Computed values

## orthorhombic Pd₃Ag₃Sn₂ (space group Pmm2)
PBEsol results
unit-cell volume: 134.0 Å³
number of atoms in the cell: 8
volume per atom: 16.75 Å³

## KGaGeS4 (space group I-4)
optB88-vdW results
unit-cell volume: 361.2 Å³
number of formula units Z: 2